* zinc phosphorus triselenide (R-3): r2SCAN + spin-orbit coupling S_undoped(900 K) -547 uV/K
* CuNbS3 (Pnma): r2SCAN + spin-orbit coupling (remark: The undoped crystal's own electrons and holes change the coefficient by 10 μV/K or more up to 10¹⁹ per cm³ at 600 K and up to 10²⁰ at 900 K, and the second set's often at heavier doping and lower temperature too. Those values hang on the gap, and on giving electrons and holes the same relaxation time. r2SCAN usually makes a gap too narrow) intrinsic c-axis thermopower at 600 K 81 uV/K, intrinsic c-axis thermopower at 900 K 137 uV/K
* calcium platinum phosphide CaPtP (Pmc21): HSE06 + spin-orbit coupling S_undoped(300 K) -21 uV/K, S_undoped(600 K) -20 uV/K, S_undoped(900 K) -27 uV/K
* neodymium ditelluride (P4/nmm): r2SCAN + spin-orbit coupling (remark: The undoped crystal's own electrons and holes change the coefficient by 10 μV/K or more up to 10²⁰ per cm³ at 300 K, up to 10²¹ at 600 K and up to 10²¹ at 900 K, and the second set's often at heavier doping and lower temperature too. Those values, of which some even have their sign reversed, hang on the overlap, and on giving electrons and holes the same relaxation time. r2SCAN can close a real gap) S_undoped(300 K) 0 uV/K, S_undoped(600 K) 1 uV/K, S_undoped(900 K) 1 uV/K
* PdBiSbO6 (P312): HSE06 + spin-orbit coupling Seebeck tensor component S_aa at 900 K without doping -419 uV/K, intrinsic c-axis thermopower at 900 K -157 uV/K
* hafnium titanium palladium arsenide Hf2TiPd4As4 (Pm): r2SCAN + spin-orbit coupling (remark: The undoped crystal's own electrons and holes change the coefficient by 10 μV/K or more up to 10²⁰ per cm³ at 300 K, up to 10²¹ at 600 K and up to 10²¹ at 900 K, and the second set's often at heavier doping and lower temperature too. Those values hang on the overlap, and on giving electrons and holes the same relaxation time. r2SCAN can close a real gap. HSE06 gives these bands no gap) Seebeck coefficient α without doping (third most conductive axis, T = 300 K) -6 uV/K, Seebeck coefficient α without doping (third most conductive axis, T = 600 K) -3 uV/K, Seebeck coefficient α without doping (third most conductive axis, T = 900 K) -11 uV/K
* PdB2O4 (I-42d): r2SCAN + spin-orbit coupling (remark: The undoped crystal's own electrons and holes change the coefficient by 10 μV/K or more up to 10¹⁹ per cm³ at 900 K, and the second set's often at heavier doping and lower temperature too. Those values hang on the gap, and on giving electrons and holes the same relaxation time. r2SCAN usually makes a gap too narrow. HSE06 gives these bands a gap of 2.92 eV; The holes are so heavy that they may hop rather than move in bands, which the calculation assumes) Seebeck tensor component S_aa at 600 K without doping -850 uV/K, Seebeck tensor component S_aa at 900 K without doping -624 uV/K, intrinsic c-axis thermopower at 600 K -20 uV/K
* Au2CaGeSe4 (I222): HSE06 + spin-orbit coupling Seebeck tensor component S_aa at 900 K without doping -587 uV/K, intrinsic Seebeck coefficient along the b axis at 900 K -118 uV/K, intrinsic c-axis thermopower at 900 K 171 uV/K
* Na2C6O4Br2·4H2O (P-1): r2SCAN + spin-orbit coupling intrinsic Seebeck coefficient along the direction of highest electrical conductivity at 900 K 940 uV/K, intrinsic thermopower along the second most conductive direction at 900 K 535 uV/K, Seebeck coefficient α without doping (third most conductive axis, T = 900 K) -830 uV/K
* Ag5PO4Te (P4/nmm): r2SCAN + spin-orbit coupling (remark: The undoped crystal's own electrons and holes change the coefficient by 10 μV/K or more up to 10¹⁹ per cm³ at 900 K, and the second set's often at heavier doping and lower temperature too. Those values hang on the gap, and on giving electrons and holes the same relaxation time. r2SCAN usually makes a gap too narrow. HSE06 gives these bands a gap of 1.37 eV) Seebeck tensor component S_aa at 600 K without doping 104 uV/K, Seebeck tensor component S_aa at 900 K without doping 116 uV/K, intrinsic c-axis thermopower at 600 K -527 uV/K, intrinsic c-axis thermopower at 900 K -401 uV/K
* Si2Te (Cmcm): HSE06 + spin-orbit coupling S_undoped(300 K) -21 uV/K, S_undoped(600 K) -16 uV/K, S_undoped(900 K) -22 uV/K
* ZrP2 (Pnma): HSE06 + spin-orbit coupling S_undoped(600 K) -4 uV/K, S_undoped(900 K) -7 uV/K